According to r2SCAN+rVV10, thallium mercury bromide (TlHgBr3) in Pnma has a minimum optical phonon frequency at q = 0 of 18 1/cm, an ω_max(Γ) with LO–TO splitting of 200 1/cm and a mean polar phonon frequency of 44 1/cm. According to r2SCAN+rVV10, RbAsS2 in C2/c has a minimum optical phonon frequency at q = 0 of -26 1/cm and an ω_max(Γ) with LO–TO splitting of 387 1/cm. According to DFT-PBEsol, lanthanum nickel antimonide (LaNi2Sb2) in P4/nmm has a minimum optical phonon frequency at q = 0 of -24 1/cm and a frequency of the highest optical mode at q = 0 neglecting LO–TO splitting of 234 1/cm. According to r2SCAN+rVV10, sodium lithium aluminum fluoride (Na2LiAlF6) in R3 has a minimum optical phonon frequency at q = 0 of 135 1/cm and an ω_max(Γ) with LO–TO splitting of 703 1/cm. At the r2SCAN+rVV10 level, PdTeO3 in C2/m shows a minimum optical phonon frequency at q = 0 of 95 1/cm and an ω_max(Γ) with LO–TO splitting of 765 1/cm. At the r2SCAN+rVV10 level, Bi2Ge2S5 in P-3m1 shows a minimum optical phonon frequency at q = 0 of -97 1/cm and an ω_max(Γ) with LO–TO splitting of 281 1/cm. According to DFT (r2SCAN), ZrTiNi in Imma has a minimum optical phonon frequency at q = 0 of -98 1/cm and a frequency of the highest optical mode at q = 0 neglecting LO–TO splitting of 308 1/cm. According to r2SCAN+rVV10, cesium gold selenide (CsAuSe3) in C2/c has a minimum optical phonon frequency at q = 0 of 18 1/cm and an ω_max(Γ) with LO–TO splitting of 238 1/cm. According to r2SCAN+rVV10, SnGeTe2 in R3m has a minimum optical phonon frequency at q = 0 of 52 1/cm and an ω_max(Γ) with LO–TO splitting of 192 1/cm.